Calculated properties

compound  symmetry  case  method  surface energy γ [J/m²]
LaPd5  #191  (20-21) surface  GGA-PBEsol  1.53
tetragonal double perovskite Ba2YTaO6  -  (110) surface  r²SCAN  1.13
MnNi5  P-62m  (10-10) surface, 11.1 Å film  PET-OMat-S (machine-learned potential)  2.46
NdPt2B  P6222  (10-10) surface, ending in half a plane of NdB over 2 Pt  r²SCAN  1.73
Sn4Sb2P  #166  (10-17) surface  r²SCAN+rVV10  0.53
NaSr5Tl6  #71  (100) surface  r²SCAN  0.54
Na2ZrGe2O7  P-1  (011) surface, ending in O over Zr  r²SCAN  1.53
TlSc3Te5  #12  (100) surface  r²SCAN  0.26